DFT results

With r2SCAN+rVV10, we obtain for amorphous Si49Al32P19 oxide (remark: a learned potential made the glass) a harmonic heat capacity at 500 K of 0.974 J/(g K) and a harmonic heat capacity at 600 K of 1.04 J/(g K).
Calculations on SrFe2O4 [P21/c] with r2SCAN yield a Neel temperature of 848 K, a mean-field critical temperature of 1410 K and a Weiss constant θ of -1330 K.
With r2SCAN, we obtain for CaMg₈Ag₄ [I4/mmm] (remark: metallic, and in good metals electrons carry most of the heat) a Pugh ratio (K/G) of 2.14, a longitudinal elastic wave velocity (vl) of 4.60 km/s, a S-wave velocity VS of 2.47 km/s, an average sound velocity of 2.76 km/s, a Debye characteristic temperature of 298 K and a glass limit of κ_lat of 0.70 W/m-K.
Calculations on the Ru₂AlSn(111) surface [Fm-3m] (outermost layer Sn, subsurface Ru) with r2SCAN yield a workfunction of 4.78 eV.